Simulation summary

hexagonal CuReN$_{2}$ (P6$_{3}$/mmc, no. 194) by r2SCAN => cell volume 85.44 Å³, number of atoms in the cell 8, volume per atom 10.68 Å³
SrRu2Ge2 (I4/mmm) by r2SCAN => volume of the unit cell (10 atoms) 192.7 Å³
hexagonal Ti$_{2}$Zn (P6$_{3}$/mmc, no. 194) by MACE-MPA-0 (machine-learned potential) => unit cell volume 97.11 Å³, number of formula units Z 2, volume per atom 16.18 Å³
Li4NBr (R-3m) by r2SCAN => unit-cell volume (hexagonal axes, Z = 3) 242.7 Å³